Simulation summary

[DFT-r2SCAN] LaPd5Sb (R-3): second-order elastic constant C15 = -1.1 GPa
[DFT-r2SCAN] NiAs-type BaO (P6_3/mmc), biaxial ε∥ = -3%, (11-20) plane: total energy per atom referenced to zero strain = 15.17 meV/atom, direction-averaged in-plane stress σip (positive for tension) = -3.896 GPa
[DFT-r2SCAN] Ir2La2Zn (C2/c): imaginary part of the interband dielectric function at 0.5 eV = 76, imaginary part of the interband dielectric function at 0.75 eV = 40, imaginary part of the interband dielectric function at 1 eV = 26, imaginary part of the interband dielectric function at 1.25 eV = 25, imaginary part of the interband dielectric function at 1.5 eV = 25, imaginary part of the interband dielectric function at 2 eV = 19
[DFT-r2SCAN] Cu11GaLa (C2/m): ρλ product along the least favorable axis = 20.6 ×10⁻¹⁶ Ω m²
[DFT-r2SCAN] AlCa3N3 (Cmce): slope of Eg versus pressure = 7.2 meV/GPa, calculated band gap volume deformation potential = -0.77 eV, calculated change in the smallest direct energy gap per unit volumetric strain = -0.78 eV, bulk modulus under hydrostatic loading = 108 GPa
[PET-OMAD-S (machine-learned potential)] AgPt2Ta (Pmm2): G_VRH = 65.86 GPa, E_Hill = 179.8 GPa, Poisson's ratio (Hill) = 0.365, speed of sound (longitudinal, polycrystalline) = 4.166 km s⁻¹, shear sound speed (polycrystalline) = 1.919 km s⁻¹, Debye characteristic temperature from elastic data = 256.7 K
[DFT-r2SCAN] BaRh (Pnma): N(EF) = 0.45 per eV per atom
[optB86b-vdW] SbS (C2/m): volume per atom = 26.2 Å3/atom
[HSE06 with spin–orbit coupling] Pb7SnTe8 (Fm-3m): Seebeck coefficient S of the undoped material at room temperature = -75 μV K⁻¹, Seebeck coefficient S of the undoped material at 600 K = -68 μV K⁻¹, Seebeck coefficient S of the undoped material at 900 K = -45 μV K⁻¹
[DFT-r2SCAN] La12MgSi5 (Immm): La 5d orbital occupancy per atom = 2.2, occupied La 5d band center relative to the Fermi level = -1.36 eV, La 4f orbital occupancy per atom = 0.1, occupied La 4f band center relative to the Fermi level = -1.12 eV, Si 3p orbital occupancy per atom = 2.8, occupied Si 3p band center relative to the Fermi level = -2.17 eV
[DFT-r2SCAN] Mg2SSe5Zn4 (P1): formation energy from the elements = -1.06 eV atom⁻¹
[DFT-r2SCAN] MgRh2Y3 (P4/mmm): free-carrier plasma energy without interband screening = 4.36 eV, minimum principal-axis bare plasma energy ħω_p,min = 3.65 eV, lowest-energy plasmon = 11.22 eV, localized surface plasmon resonance quality factor −ε1/ε2 at 633 nm = 0.27, solar energy absorption of an opaque layer = 41 %, fraction of daylight transmitted by a 10-nm-thick film = 41 %
[DFT-r2SCAN] AsCuTe (Pnma) (remark: without LO-TO splitting): ω_max(Γ) = 245 1/cm
[r2SCAN+rVV10] K5PdAuO2 (P4/mmm): E(VB) − E(VB−1) = 0.00 eV
[DFT-r2SCAN] CsHfNaO3 (Cmcm), evaluated at temperature T = 300 K: κ-weighted median phonon group velocity for transport along the most conductive direction = 2.1 km s⁻¹, median τ of heat-carrying phonons along the κ_max direction = 9.3 ps
[DFT-HSE06] Ag2InTi (P4mm): lowest optical-branch frequency at the BZ center (negative for an imaginary mode) = 77.90 1/cm